Computed values

Q: What does DFT (r2SCAN) give for LaY2Pd (space group P4/mmm)?
A: The ωp is 3.21 eV, the RMS Fermi velocity is 4.37 ×10⁵ m/s, the interconnect figure of merit ρλ is 21.4 ×10⁻¹⁶ Ω m², the ωp,min is 2.35 eV, the largest principal value of ωp is 3.56 eV and the best-axis ρλ is 17.7 ×10⁻¹⁶ Ω m².

Task: estimate the DFT (r2SCAN) result for Li2Si3O7 (space group Pbcm) (temperature: 600 K).
Answer: κL along a in a single 100 nm grain 2.2 W/mK, lattice thermal conductivity κL of an individual 100 nm crystallite along the b axis 2.9 W/mK and intragrain lattice thermal conductivity along c for a grain size of 100 nm 2.6 W/mK